[r²SCAN+rVV10 shifted to the HSE06 gap] ordered Rb0.5Na0.5ZnSb (P-3m1): refractive index extrapolated to infinite wavelength = 3.07, electronic dielectric constant = 9.41, index of refraction at 589 nm = 3.52, long-wavelength birefringence = 0.801, optical anisotropy Δn (589 nm) = 0.846, direct absorption onset at α = 1 μm⁻¹ = 1.58 eV
[SOGGA] V2MnBr6 (C2/m), free-standing 2D crystal, thickness of 2 layers (remark: not the ground state; doubtful: the gap is so narrow that the bands may be inverted): harmonic mean of the directional hole effective masses = 4.095 m_0
[r2SCAN] ordered NaTa0.75Nb0.25O3 (Im-3m) (remark: doubtful): me* = 0.43 m_0
[r²SCAN+D4] CuFeS2 (I-42d): E_form = -0.55 eV atom⁻¹; vs measured: formation enthalpy = -194.9 kJ/mol (chalcopyrite, 298.15 K)
[r2SCAN] W2Ga5 (P4/mbm): modulus of rigidity = 75.5 GPa, Young's modulus = 195 GPa, Poisson's coefficient ν = 0.29, ρ = 10.7 g/cc, bulk modulus −V(∂P/∂V) = 156 GPa, universal anisotropic index = 0.91
[vdW-DF3-opt1] YFe (P6_3/mmc): cell volume per atom = 19.4 Å³ per atom
[r²SCAN+rVV10] PdGeSeS2 (C2/m), at T = 300 K: median speed of heat-carrying phonons along the highest-κ direction = 2.3 km/s, median relaxation time τ of the heat carriers in the direction of maximum thermal conductivity = 18 ps
[r2SCAN] SrLaAl3O7 (Cmm2): Pugh ratio (K/G) = 2.02, longitudinal sound velocity = 6.79 km/s, transverse speed of sound = 3.71 km/s, mean sound velocity vm = 4.14 km/s, characteristic Debye temperature Θ = 516 K, minimum lattice thermal conductivity κ_min = 1.4 W/m-K